MgBeTe2 (I-42d)
functional: Slack's formula on r2SCAN+rVV10's elastic constants
κ$_{L}$ (Slack, 300 K): 2.88 W m⁻¹ K⁻¹